{"compound": "sodium bismuth indium bromide (NaBiIn2Br6)", "space_group": "P2_1/c", "method": "r²SCAN+rVV10", "cell volume V [Å³]": 643.8, "number of formula units Z": 2}